Calculated properties

mBEEF predicts that AlIn$_{4}$P$_{4}$Sb in No. 160 ([0001] axis strained uniaxially by -0.5%) has a V/N of 26.2 Å³/atom.